Calculated properties

francisite (BiCu₃O₂(SeO₃)₂Cl)
functional: r²SCAN+rVV10
cell volume V (30 atoms): 435.6 Å³

Li₂SiSe₃ (Cmc2₁)
functional: DFT-LDA
cell volume V (24 atoms): 523.7 Å³

Au3Cu (Pm-3m)
functional: GGA-PBEsol
conventional cell volume: 63.80 Å³
number of formula units Z: 1

ordered In₀.₂₅Ga₀.₂₅Al₀.₅Sb₀.₅As₀.₅ (Cm)
functional: r²SCAN
unit-cell volume (16 atoms): 355.0 Å³

L12 NbCo₃ (Pm3̄m)
functional: DFT-LDA
unit cell volume: 45.14 Å³
number of atoms in the cell: 4
volume per atom: 11.28 Å³

WTiO₄ (Cmmm)
functional: CHGNet 0.3.0 (machine-learned potential)
remark: doubtful: it relaxed to a cell whose proportions differ from the given one's by over 8%
cell volume: 138.5 Å³
number of formula units Z: 2
volume per atom: 11.54 Å³

MnPS3 (C2/m)
functional: rVV10
remark: not the ground state
unit-cell volume: 417.2 Å³
number of atoms in the cell: 20

RbNaHo₂O₄ (P6̄m2)
functional: r²SCAN
cell volume V: 122.0 Å³
number of formula units Z: 1
volume per atom: 15.25 Å³

BaSr₂NbSn₂O₉ (P3m1)
functional: r²SCAN
unit-cell volume: 207.7 Å³
number of atoms in the cell: 15

Ta₄Mo (R3̄m)
functional: PET-OMat-S (machine-learned potential)
cell volume (hexagonal axes, Z = 3): 265.6 Å³
volume per atom: 17.71 Å³

LiPdIn₂ (Fm3̄m)
functional: r²SCAN
unit cell volume: 281.7 Å³
number of formula units Z: 4

NaLi₂BrI₂ (I4/mmm)
functional: GGA-PBEsol
cell volume: 311.2 Å³
number of atoms in the cell: 12

magnesium metagermanate (R32)
functional: GGA-PBEsol
unit cell volume (hexagonal axes): 290.7 Å³
number of formula units Z: 6

SnC (R3m)
functional: GGA-PBEsol
cell volume V (hexagonal axes): 389.6 Å³
number of atoms in the cell: 24

LiRaH₃ (Pm3̄m)
functional: r²SCAN
unit cell volume (5 atoms): 69.65 Å³

Cu₃Ag (C2/m)
functional: r²SCAN
unit cell volume: 207.5 Å³
number of atoms in the cell: 16

KLuIrO₄ (I4mm)
functional: SevenNet-l3i5 (machine-learned potential)
volume of the conventional unit cell: 186.0 Å³
number of formula units Z: 2

TlPu₃Br₈ (R3̄m)
functional: r²SCAN+U
unit cell volume (hexagonal axes): 1574 Å³
number of formula units Z: 3

Zn₇In (Fm3̄m)
functional: r²SCAN
unit cell volume: 506.2 Å³
number of formula units Z: 4

In₂Ga₂AlP₅ (R3m)
functional: PET-OMat-S (machine-learned potential)
volume of the conventional unit cell (hexagonal axes): 691.2 Å³
number of formula units Z: 3

AuGa₃ (Amm2)
functional: GGA-PBEsol
cell volume V (8 atoms): 140.4 Å³

Ca₂RuIrO₆ (C2/m)
functional: r²SCAN
conventional cell volume (Z = 2): 226.5 Å³

B1 scandium monoselenide
functional: r²SCAN+rVV10
cell volume (Z = 4): 161.0 Å³

Tl(OH)₂F (C2)
functional: r²SCAN+rVV10
unit cell volume (Z = 4): 251.3 Å³
volume per atom: 10.47 Å³